1. Mg1 Ni2 Pd9 Te2 [P4mm, #99]: DFT (PBEsol) (remark: the magnetic order is undecided) magnetic moment 0.2 μB per atom
2. Mg4 Sc1 [I4/m, #87]: DFT (r2SCAN) quadrupole coupling size (Mg) 2.53 MHz, highest NQR line (Mg) 0.759 MHz